First-principles data

When Mg$_2$GeO$_2$S$_2$ (No. 8) is calculated with DFT (PBEsol), the cell volume V is 423.6 Å³, the number of atoms in the cell is 28 and the volume per atom is 15.13 Å³.
We ran r2SCAN meta-GGA on Y$_3$NiZn$_2$Al$_3$ (No. 189) and found that its volume of the unit cell is 175.6 Å³ and its number of formula units Z is 1.
We ran r2SCAN meta-GGA on YAgS$_2$ (No. 62) and found that its unit-cell volume is 365.1 Å³ and its number of formula units Z is 4.
We ran r²SCAN+D3(BJ)-ATM on Ti2NbMg (P4/mmm) and found that its unit-cell volume is 73.23 Å³, its number of atoms in the cell is 4 and its volume per atom is 18.31 Å³.
We ran r²SCAN+rVV10 on CuCr$_2$O$_7$·2H$_2$O (No. 14) and found that its unit cell volume (64 atoms) is 674.6 Å³.
When Ti$_3$Ag$_3$Ir$_2$ (No. 166) is calculated with r2SCAN meta-GGA, the cell volume (hexagonal axes, 24 atoms) is 380.8 Å³ and the volume per atom is 15.87 Å³.
We ran r²SCAN+rVV10 on MnC4O5N (C2/c) and found that its unit-cell volume is 641.5 Å³ and its number of atoms in the cell is 44.
We ran HSE12s on Pd$_2$NiAl$_3$ (No. 123) and found that its unit cell volume is 80.15 Å³ and its number of atoms in the cell is 6.